DFT results

Task: estimate the LDA result for hexagonal NbMoSe2Te2 [P-6m2].
Answer: unit-cell volume (6 atoms) 131.7 Å³

Q: What does LDA give for zinc-blende silicon carbide?
A: The unit-cell volume (Z = 4) is 81.49 Å³ and the volume per atom is 10.19 Å³.

Q: What does r²SCAN give for tetragonal YHfSn [I4/mmm]?
A: The unit-cell volume (12 atoms) is 311.0 Å³.

Q: What does r²SCAN give for monoclinic H5O2F [C2]?
A: The unit-cell volume (32 atoms) is 274.6 Å³ and the volume per atom is 8.580 Å³.

Q: What does M06-SX give for ScAlN2 [P4/nmm]?
A: The unit-cell volume is 79.81 Å³ and the number of atoms in the cell is 8.

Task: estimate the PBE result for MnCo [I41/amd].
Answer: unit-cell volume 88.16 Å³, number of formula units Z 4 and volume per atom 11.02 Å³

Task: estimate the PET-MAD-S 1.6 (machine-learned potential) result for Nb4Ru5Ag [C2/m].
Answer: unit-cell volume (20 atoms) 315.8 Å³ and volume per atom 15.79 Å³

Task: estimate the LDA result for monoclinic In3GaAs2Sb2 [Cm].
Answer: unit-cell volume 464.7 Å³ and number of formula units Z 2

Task: estimate the r²SCAN result for cubic boron arsenide [F-43m].
Answer: unit-cell volume 109.5 Å³ and number of formula units Z 4

Task: estimate the vdW-DF3-opt1 result for cubic Y3ScP4 [Pm-3m].
Answer: unit-cell volume (Z = 1) 170.4 Å³

Task: estimate the vdW-DF-C09 result for TaVIr6Al4 [I4/mmm].
Answer: unit-cell volume 334.8 Å³ and number of formula units Z 2

Q: What does r²SCAN give for orthorhombic In5B2P5As2 [Imm2]?
A: The unit-cell volume (28 atoms) is 612.5 Å³ and the volume per atom is 21.87 Å³.

Q: What does r2SCAN+rVV10 give for orthorhombic bismuth sulfobromide (BiSBr) [Pnma]?
A: The unit-cell volume (Z = 4) is 349.4 Å³ and the volume per atom is 29.12 Å³.

Q: What does r²SCAN give for BeTe [F-43m]?
A: The unit-cell volume is 181.6 Å³ and the number of formula units Z is 4.

Task: estimate the r²SCAN result for CrVO4-type gallium phosphate.
Answer: unit-cell volume 247.1 Å³, number of formula units Z 4 and volume per atom 10.30 Å³

Q: What does r²SCAN give for orthorhombic Ba2GaSe3 [Pma2]?
A: The unit-cell volume (72 atoms) is 2588 Å³.